Computed values

With hybrid DFT (HSE06), we obtain for Na4ZnO3 (Cc) a theoretical E_gap of 2.8 eV.
With hybrid DFT (HSE06), we obtain for LaMgRhSn2 (P4/nmm) a theoretical E_gap of 0.0 eV.
With DFT (r2SCAN), we obtain for TaPt (P4/nmm) (+3% biaxial strain in the (100) plane) a theoretical E_gap of 0.0 eV. Experimentally, unstrained TaPt (phase not stated) has a band gap of 0 eV (a metal, no gap).
Calculations on Nb2B3 (Cmcm) with r2SCAN+SOC yield a theoretical E_gap of 0.0 eV.
Calculations on LiAlO2 (P63/mmc) with hybrid DFT (HSE06) yield a theoretical E_gap of 5.7 eV.
Calculations on GaSnAsO6 (P-31c) with hybrid DFT (HSE06) yield a theoretical E_gap of 3.1 eV.
Calculations on YbCd4O(BO3)3 (Cm) with hybrid DFT (HSE06) yield a theoretical E_gap of 3.7 eV.
Calculations on RhCu5 (P4/mmm) with AM05 yield a theoretical E_gap of 0.0 eV.
With hybrid DFT (HSE06), we obtain for Tl2OsBr4Cl2 (C2/m) a theoretical E_gap of 1.3 eV.
With hybrid DFT (HSE06), we obtain for Cs3Cd2SnF9 (P-3m1) a theoretical E_gap of 3.7 eV.
With hybrid DFT (HSE06), we obtain for ordered MoTe1.25S0.75 (Cm) a theoretical E_gap of 1.1 eV.
With hybrid DFT (HSE06), we obtain for InAlCrF6 (C2) a theoretical E_gap of 3.8 eV.
With hybrid DFT (HSE06), we obtain for Rb4(O2)2Cl (P2/m) a theoretical E_gap of 1.8 eV.
With evGW0@r2SCAN, we obtain for Bi2GeN2O2 (P-3m1) a theoretical E_gap of 1.8 eV.
With DFT (PBEsol), we obtain for AgPt2CoAl4 (Cmmm) a theoretical E_gap of 0.0 eV.
With hybrid DFT (HSE06), we obtain for pyrochlore Pr2Ir2O7 (remark: 4f levels left out) a theoretical E_gap of 0.7 eV.
Calculations on Ca8Pd6CuAg (Fmm2) with OFR2 yield a theoretical E_gap of 0.0 eV.
With DFT (r2SCAN), we obtain for MnB (I41/amd) (pressurized to 10 GPa) a theoretical E_gap of 0.0 eV. As measured, MnB (Pnma) at ambient pressure has a band gap of 0 eV (a metal, no gap).
With hybrid DFT (HSE06), we obtain for Na2PmSmS4 (P2/m) (remark: 4f levels left out) a theoretical E_gap of 3.1 eV.
Calculations on Sr2SnPbSi (Pm) with r2SCAN+SOC yield a theoretical E_gap of 0.0 eV.
Calculations on LuBiO3 (R-3) (fixed LaBiO3 cell) with hybrid DFT (HSE06) yield a theoretical E_gap of 4.1 eV.
With HSEsol, we obtain for ScZr4In (Cmmm) a theoretical E_gap of 0.0 eV.
Calculations on CsAlSbH (R3m) with hybrid DFT (HSE06) yield a theoretical E_gap of 2.4 eV.
With DFT (r2SCAN), we obtain for LiSmEu2O4 (Pnma) (remark: 4f levels left out) a theoretical E_gap of 0.0 eV.